## PbTiO4 [P-421m]
r2SCAN results
conventional cell volume: 145.6 Å³
number of formula units Z: 2

## SrCoGa2 [Cmcm]
r2SCAN results
conventional cell volume (16 atoms): 329.1 Å³